* ordered Si0.75Ge0.25C (P-43m): HSE06 (remark: doubtful: it includes the strain energy of another functional's geometry) energy of mixing from SiC and GeC in the F-43m structure 6.403 meV/atom